monoclinic Cd<sub>2</sub>OS (Cm) | DFT (r2SCAN) | electronic permittivity: 6.16 | ionic permittivity: 5.09 | refractive index: 2.48 | birefringence: 0.041 | reflectance below the gap: 0.181 | electronic polarisability: 12.1 Å³ per formula unit
orthorhombic CdCsSe<sub>3</sub>Sm (Cmcm) | r2SCAN and r2SCAN+rVV10 | electronic permittivity: 5.16 | ionic permittivity: 6.29 | refractive index: 2.27 | birefringence: 0.327 | reflectance below the gap: 0.151 | electronic polarisability: 26.5 Å³ per formula unit
tetragonal strontium hexafluorophosphate (P-4m2) | r2SCAN and r2SCAN+rVV10 | electronic permittivity: 1.83 | refractive index: 1.35 | birefringence: 0.002 | reflectance below the gap: 0.022 | electronic polarisability: 10.5 Å³ per formula unit | highest polar longitudinal frequency: 970 cm-1
cubic magnesium orthogermanate (Fd-3m) | DFT (r2SCAN) | electronic permittivity: 3.17 | lowest optical vibration at Γ: 212 cm⁻¹ | highest vibration at Γ, with the longitudinal shift: 807 cm⁻¹
half-Heusler GaPtTa | DFT (r2SCAN) | electronic permittivity: 18.4 | ionic permittivity: 5.41 | refractive index: 4.29 | birefringence: 0.000 | reflectance below the gap: 0.387 | electronic polarisability: 11.1 Å³ per formula unit
AgMn2InSe4 (I-42m) | r2SCAN+rVV10 and HSE06 | electronic permittivity: 6.07 | ionic permittivity: 2.67 | refractive index: 2.46 | birefringence: 0.005 | reflectance below the gap: 0.179 | electronic polarisability: 31.2 Å³ per formula unit
trigonal Ga<sub>3</sub>Ge<sub>2</sub>NbO<sub>14</sub>Sr<sub>3</sub> (P321) | DFT (r2SCAN) | electronic permittivity: 3.45 | ionic permittivity: 11.4 | refractive index: 1.86 | birefringence: 0.080 | reflectance below the gap: 0.090 | electronic polarisability: 33.5 Å³ per formula unit
orthorhombic MoO<sub>5</sub>Y<sub>2</sub> (Pnma) | hybrid DFT (HSE06) | electronic permittivity: 4.94 | refractive index: 2.22 | birefringence: 0.069 | reflectance below the gap: 0.144 | electronic polarisability: 12.3 Å³ per formula unit
Na4Zr2Ge3O12 (R-3c) | hybrid DFT (HSE06) | electronic permittivity: 2.98 | refractive index: 1.73 | birefringence: 0.045 | reflectance below the gap: 0.071 | electronic polarisability: 27.6 Å³ per formula unit
LuCrO3 (Pnma) | hybrid DFT (HSE06) | electronic permittivity: 4.61 | refractive index: 2.15 | birefringence: 0.040 | reflectance below the gap: 0.133 | electronic polarisability: 6.94 Å³ per formula unit
trigonal CaF<sub>6</sub>MgSn (P312) | hybrid DFT (HSE06) | electronic permittivity: 2.40 | refractive index: 1.55 | birefringence: 0.006 | reflectance below the gap: 0.046 | electronic polarisability: 10.2 Å³ per formula unit
monoclinic F<sub>6</sub>Ge<sub>2</sub>Mn (P2<sub>1</sub>/c) | hybrid DFT (HSE06) | electronic permittivity: 2.46 | refractive index: 1.57 | birefringence: 0.104 | reflectance below the gap: 0.049 | electronic polarisability: 11.6 Å³ per formula unit
orthorhombic CdCsNdTe<sub>3</sub> (Cmcm) | r2SCAN and r2SCAN+rVV10 | electronic permittivity: 6.15 | ionic permittivity: 5.90 | refractive index: 2.48 | birefringence: 0.408 | reflectance below the gap: 0.181 | electronic polarisability: 34.7 Å³ per formula unit
CaCu(SeO3)2 (C2/c) | hybrid DFT (HSE06) | electronic permittivity: 3.36 | refractive index: 1.83 | birefringence: 0.226 | reflectance below the gap: 0.086 | electronic polarisability: 14.9 Å³ per formula unit
rutile FeF2 (P42/mnm) | hybrid DFT (HSE06) | electronic permittivity: 2.39 | refractive index: 1.55 | birefringence: 0.006 | reflectance below the gap: 0.046 | electronic polarisability: 2.78 Å³ per formula unit [experiment: refractive index = 1.514 (tetragonal, single crystal, at 589 nm, in the basal plane, 298 K)]
KSeCN (P21/c) | r2SCAN and r2SCAN+rVV10 | electronic permittivity: 2.80 | ionic permittivity: 2.06 | refractive index: 1.67 | birefringence: 0.188 | reflectance below the gap: 0.064 | electronic polarisability: 8.33 Å³ per formula unit
tetragonal manganese(II,III) oxide (I4<sub>1</sub>/a) | hybrid DFT (HSE06) | electronic permittivity: 4.89 | refractive index: 2.21 | birefringence: 0.139 | reflectance below the gap: 0.142 | electronic polarisability: 10.6 Å³ per formula unit [experiment: Mn3O4 (hausmannite, I41/amd): size of the birefringence = 0.31 (at 589 nm); Mn3O4 (tetragonal, I41/amd): refractive index = 2.46 (293 K)]
HZO (P-1) | DFT (r2SCAN) | electronic permittivity: 4.70 | ionic permittivity: 14.1 | refractive index: 2.17 | birefringence: 0.089 | reflectance below the gap: 0.136 | electronic polarisability: 9.23 Å³ per formula unit
Sr2Al6O11 (Pnnm) | DFT (r2SCAN) | electronic permittivity: 2.89 | ionic permittivity: 7.82 | refractive index: 1.70 | birefringence: 0.011 | reflectance below the gap: 0.067 | electronic polarisability: 20.8 Å³ per formula unit
orthorhombic bismuth selenoiodide (Pnma) | r2SCAN and r2SCAN+rVV10 | electronic permittivity: 9.25 | ionic permittivity: 25.6 | refractive index: 3.04 | birefringence: 0.633 | reflectance below the gap: 0.255 | electronic polarisability: 17.3 Å³ per formula unit
K2GeF6 (P-3m1) | DFT (r2SCAN) | electronic permittivity: 2.03 | ionic permittivity: 4.26 | refractive index: 1.42 | birefringence: 0.012 | reflectance below the gap: 0.031 | electronic polarisability: 7.66 Å³ per formula unit [experiment: refractive index = 1.381 (at 589 nm, least principal value)]
zinc aluminate spinel (Fd-3m) | DFT (PBE) | electronic permittivity: 3.48
monoclinic BaGeHfO<sub>5</sub> (C2/c) | DFT (r2SCAN) | electronic permittivity: 3.61 | ionic permittivity: 13.1 | refractive index: 1.90 | birefringence: 0.063 | reflectance below the gap: 0.096 | electronic polarisability: 13.2 Å³ per formula unit
tetragonal AgBS<sub>2</sub> (I-42d) | hybrid DFT (HSE06) | electronic permittivity: 6.52 | refractive index: 2.55 | birefringence: 0.112 | reflectance below the gap: 0.191 | electronic polarisability: 9.98 Å³ per formula unit
CaSc2O4 (Pnma) | DFT (r2SCAN) | electronic permittivity: 4.22 | ionic permittivity: 15.9 | refractive index: 2.05 | birefringence: 0.074 | reflectance below the gap: 0.119 | electronic polarisability: 10.1 Å³ per formula unit
melilite-type Be<sub>2</sub>GeO<sub>7</sub>Pr<sub>2</sub> | hybrid DFT (HSE06) | electronic permittivity: 3.48 | refractive index: 1.87 | birefringence: 0.042 | reflectance below the gap: 0.091 | electronic polarisability: 15.5 Å³ per formula unit
rhombohedral INbSe (R3m) | r2SCAN+rVV10 and HSE06 | electronic permittivity: 7.86 | ionic permittivity: 1.17 | refractive index: 2.80 | birefringence: 0.086 | reflectance below the gap: 0.225 | electronic polarisability: 13.2 Å³ per formula unit
rhombohedral Bi<sub>2</sub>O<sub>4</sub>Sr (R-3m) | hybrid DFT (HSE06) | electronic permittivity: 4.28 | refractive index: 2.07 | birefringence: 0.207 | reflectance below the gap: 0.121 | electronic polarisability: 16.7 Å³ per formula unit
orthorhombic BaCu<sub>3</sub>InS<sub>4</sub> (Ama2) | hybrid DFT (HSE06) | electronic permittivity: 6.21 | refractive index: 2.49 | birefringence: 0.010 | reflectance below the gap: 0.183 | electronic polarisability: 28.8 Å³ per formula unit
orthorhombic B<sub>2</sub>Ge<sub>2</sub>O<sub>8</sub>Sr (Pnma) | hybrid DFT (HSE06) | electronic permittivity: 2.81 | refractive index: 1.68 | birefringence: 0.016 | reflectance below the gap: 0.064 | electronic polarisability: 13.8 Å³ per formula unit
monoclinic Ga<sub>2</sub>Ge<sub>2</sub>O<sub>7</sub> (P2<sub>1</sub>/c) | hybrid DFT (HSE06) | electronic permittivity: 3.20 | refractive index: 1.79 | birefringence: 0.010 | reflectance below the gap: 0.080 | electronic polarisability: 13.3 Å³ per formula unit
orthorhombic Nb<sub>6</sub>O<sub>16</sub>Sr (Amm2) | DFT (r2SCAN) (remark: has imaginary modes) | electronic permittivity: 5.73 | refractive index: 2.39 | birefringence: 0.367 | reflectance below the gap: 0.169 | electronic polarisability: 43.4 Å³ per formula unit | highest polar longitudinal frequency: 942 cm-1